DFT results

| Formula | Symmetry | Theory | Result |
|---|---|---|---|
| TaNiGa | #63 | r2SCAN, harmonic | lattice vibrational entropy (r2SCAN, T = 298 K) 95.7 J/(mol K); r2SCAN wavenumber of the highest optical mode at Γ excluding the non-analytical term 357 1/cm; largest-magnitude imaginary frequency in the r2SCAN phonon spectrum (shown as negative, 0 if none) 0 1/cm; lowest Γ-point optical phonon frequency (r2SCAN, negative if imaginary) 91 1/cm; first moment of the normalized r2SCAN phonon density of states 175 1/cm; E_ZPE (r2SCAN) 32.6 meV per atom |
| Bi2Te2S | #11 | r2SCAN+rVV10 | molar heat capacity at constant volume at 50 K 71.5 J/(mol K); molar heat capacity at constant volume at 100 K 102.0 J/(mol K); molar heat capacity at constant volume at 200 K 117.5 J/(mol K); molar heat capacity at constant volume at 298 K 121.5 J/(mol K); molar heat capacity at constant volume at 600 K 124.0 J/(mol K); molar heat capacity at constant volume at 1000 K 124.5 J/(mol K) |